| crystal | symmetry | functional | result |
|---|---|---|---|
| Zr2LaNaO6 | P4/mmm | DFT (PBEsol) | unit cell volume (Z = 1) 137.4 Å³ |
| CuAu5 | P-62m | r2SCAN+SOC | unit cell volume (Z = 1) 99.23 Å³; volume per atom 16.54 Å³ |